First-principles data

AgCd2GaS4 (space group I-42m) by DFT-r2SCAN (remark: signs depend on the cell's orientation) → Pockels tensor component r$_{41}$ 3.03 pm/V, Pockels tensor component r$_{63}$ 2.91 pm/V
Co$_2$Ni$_2$PtAl$_5$ (space group P2/m, monoclinic) by DFT (LDA) (remark: doubtful: it includes the strain energy of another functional's geometry) → formation enthalpy -0.72 eV/atom
NbWIrPt (space group Pmmm, orthorhombic) by DFT-r2SCAN → shear modulus μ 165 GPa, Young's modulus E 420 GPa, ν 0.27, D$_{calc}$ 17.8 g/cm3, hydrostatic bulk modulus 302 GPa, universal anisotropy 0.84
Ru$_6$PdP$_4$ (space group P$\bar{6}$m2, hexagonal) by DFT-r2SCAN → density of electronic states at ε$_F$ 0.65 per eV per atom
HfGe$_2$(010)/TiAl$_3$(001) junction by r2SCAN+rVV10 → work of separation W$_{sep}$ 4.07 J m-2, minimum atom–atom distance between film and substrate 2.74 angstrom, ΔΦ (HfGe$_2$ relative to TiAl$_3$) 0.83 eV
acetic acid (C$_2$H$_4$O$_2$) (space group Pna2$_1$, orthorhombic) by r2SCAN+rVV10 shifted to the HSE06 gap → absorption threshold for vertical transitions at α = 1 μm⁻¹ 7.12 eV, calculated absorption onset relative to the band gap 0.04 eV, absorption threshold for vertical transitions at α = 10 μm⁻¹ 8.22 eV, α$_{dir}$(589 nm) 0.00 per μm, theoretical maximum power conversion efficiency of a 0.5 μm thick solar cell from direct absorption 0.0 %
BaHfN$_2$ (space group P4/nmm, tetragonal) by DFT-r2SCAN → 5p orbital population per Ba atom (occupied states) 5.9, barycentre of the filled part of the Ba 5p band referenced to the valence band edge E$_v$ -12.23 eV, 5d orbital population per Hf atom (occupied states) 2.2, barycentre of the filled part of the Hf 5d band referenced to the valence band edge E$_v$ -2.78 eV, 2p orbital population per N atom (occupied states) 4.4, barycentre of the filled part of the N 2p band referenced to the valence band edge E$_v$ -1.88 eV
CaPtGe$_3$ (space group I4mm, tetragonal) by DFT-r2SCAN → main component V$_{zz}$ of the EFG tensor at Ca 0.76 ×10²¹ V/m², asymmetry parameter of the electric field gradient at Ca 0.00, unsigned quadrupole coupling constant (QCC) of Ca 0.753 MHz, highest-frequency Ca NQR line 0.161 MHz
FePd3O6 (space group Cmmm) by r2SCAN+U → elastic tensor component C$_{11}$ 332 GPa, elastic tensor component C$_{12}$ 149 GPa, elastic tensor component C$_{13}$ 123 GPa, elastic tensor component C$_{22}$ 356 GPa, elastic tensor component C$_{23}$ 145 GPa, elastic tensor component C$_{33}$ 303 GPa
La$_2$RhSi$_2$ (space group C2/m, monoclinic) by DFT-r2SCAN → ratio of absorption cross-section to particle volume for a small sphere suspended in water at wavelengths of 400 to 700 nm 16 μm²/μm³, ratio of absorption cross-section to particle volume for a small sphere suspended in water at wavelengths of 700 to 1350 nm 6.0 μm²/μm³
rhombohedral LiTaO$_3$, migration of the sodium interstitial, q=+1 by RPA+ on r2SCAN's orbitals (remark: this method missed its lab check) → 3D migration barrier 2.29 eV
NaIn$_2$Cl$_3$ (space group C2/m, monoclinic) by DFT-r2SCAN → D$_{calc}$ 3.475 g/cm3, average distance from each atom to its closest neighbor 2.893 angstrom, avg. distance from Cl to its 6 NNs 3.086 angstrom